DFT results

HSE06 hybrid DFT run on cubic ZnSe, vacancy–aluminum defect pair (V_Zn–Al_Zn) finished: charge-state transition level (-/0) referenced to the VBM = 0.38 eV, charge-state transition level (-/0) under the CBM = 2.04 eV
DFT (PBEsol) run on Pd9CoSn2 [P4/mmm] finished: E_form = -0.3 eV per atom
r2SCAN meta-GGA run on cubic Tl4SrZn3F12 [Im-3m] finished: E_form = -2.5 eV per atom
optB88-vdW run on scheelite-type CaMoO4 finished: stiffness matrix element C33 = 128 GPa, stiffness matrix element C44 = 35.8 GPa, stiffness matrix element C66 = 44.2 GPa; vs observed: C33 126.5 GPa (tetragonal, single crystal, 298 K), C44 36.9 GPa (tetragonal 4/m, single crystal), C66 46.1 GPa (single crystal, 293 K)
r2SCAN+rVV10 shifted to the HSE06 gap run on tetragonal Cs3Hg2Br5Cl2 [I4/mmm] finished: calculated absorption onset energy minus bandgap = 1.13 eV, direct optical absorption onset E_onset at 10 μm⁻¹ = 3.74 eV, direct contribution to the absorption coefficient at 589 nm = 4.8 per μm, ideal solar cell efficiency for a 0.5 μm thick absorber with direct absorption only = 6.7 %
r2SCAN meta-GGA run on Heusler Ni2TiIn, (111) surface, a half-occupied layer of In termination above Ni finished: isotropic surface stress f (tensile positive) = 3.3 N/m
r2SCAN+U run on triclinic Pu6VO12 [P-1] finished: minimum V–O interatomic distance = 2.04 Å, minimum Pu–O interatomic distance = 2.22 Å
r2SCAN with HSE06 band edges run on tetragonal Hf2RuPdBi2 [I-42d], hafnium vacancy (V_Hf), growth conditions most conducive to defect formation (remark: further charges may be stable) finished: formation energy for E_F in the middle of the band gap = 2.46 eV
r2SCAN+rVV10 run on trigonal K3Ag2CeCl9 [P-3m1] finished: centroid of the occupied Ce 4f PDOS (E_VBM = 0) = -1.84 eV, Cl 3p orbital occupancy per atom = 5.5, centroid of the occupied Cl 3p PDOS (E_VBM = 0) = -3.04 eV
DFT (PBEsol) run on hexagonal ordered K2Mg0.5Cd0.5Sn [P-6m2] finished: VRH shear modulus G = 11.09 GPa, aggregate Young's modulus Y (VRH) = 26.46 GPa, stiffness matrix element C11 = 43.60 GPa, stiffness matrix element C12 = 11.93 GPa, stiffness matrix element C13 = 7.00 GPa, stiffness matrix element C33 = 13.22 GPa
r2SCAN with HSE06 band edges run on orthorhombic CsNaTiO3 [Cmcm], aluminum replacing titanium (Al_Ti) finished: no-phonon line energy for electron trapping by the defect in charge state 0 = 3.51 eV, lattice relaxation energy for electron capture by the 0 charge state = 0.78 eV, average vibrational quantum for electron capture by a centre of charge 0 = 58 meV, Huang–Rhys factor (lower bound) for electron capture in the 0 charge state = 13.5, classical energy barrier to non-radiative electron capture by the defect in charge state 0 = 2.36 eV, luminescence band maximum for radiative capture of an electron by the defect with charge 0 = 2.72 eV
HSE06+D3 run on trigonal Ga12PoS11 [P321] finished: volume = 22 A^3/atom